Gd3PSe3 (space group Pm-3m) was studied in r²SCAN, where its volume of the conventional unit cell equals 191.4 Å³, its number of atoms in the cell equals 7 and its volume per atom equals 27.34 Å³.